Computed values

Crystal; Space group; Method; Result
Ca6Ga5Al; Cmmm; r²SCAN; "Bader partial charge averaged over Ca sites 1.30 e; Bader partial charge averaged over Ga sites -1.32 e; Bader partial charge averaged over Al sites -1.15 e"
Rh4Ir4Pt5; I4/m; r²SCAN; "Bader partial charge averaged over Rh sites 0.18 e; Bader partial charge averaged over Ir sites 0.03 e; Bader partial charge averaged over Pt sites -0.17 e"
CrF3·9H2O; R3; r2SCAN+U+rVV10; "Bader partial charge averaged over Cr sites 2.01 e; Bader partial charge averaged over O sites -1.28 e; Bader partial charge averaged over H sites 0.66 e; Bader partial charge averaged over F sites -0.80 e"
Ba2RhN2; I4/mmm; r²SCAN; "Bader partial charge averaged over Ba sites 1.37 e; Bader partial charge averaged over Rh sites 0.04 e; Bader partial charge averaged over N sites -1.39 e"